r2SCAN gives L12 Pt3Ag (Pm-3m) (under uniaxial strain of +0.8% in the [001] direction) a wavenumber of the lowest-lying optical phonon at the Brillouin zone centre (negative if imaginary) of 117.9 cm-1.

r2SCAN+U gives Ba2Cu(AsO4)2 (C2/m) a mean-field ordering temperature of 38 K, a ΘCW of -38 K, a magnon energy bandwidth of 20 meV and a largest spin-wave velocity of 16 km s⁻¹.